Simulation summary

CoF6W (R-3), using the MnWF6 cell parameters / r²SCAN (remark: doubtful: it relaxed to a cell whose proportions differ from the given one's by over 8%) / softest optical mode frequency at q = 0 (negative if unstable) -455.6 1/cm
NaPb2LaSe4 (Imma), temperature: 600, bands: hse06, carriers: holes, doping: 19 / perturbation theory (r2SCAN) / high-frequency dielectric constant used as input to AMSET 9.8